Task: estimate the r2SCAN meta-GGA result for tetragonal CsPtAg in P42/mmc.
Answer: unit cell volume (6 atoms) 238.6 Å³ and volume per atom 39.77 Å³

Q: What does r²SCAN+D3(BJ)-ATM give for MgZn2V2O8 in C2/m?
A: The unit cell volume is 283.8 Å³, the number of atoms in the cell is 26 and the volume per atom is 10.92 Å³.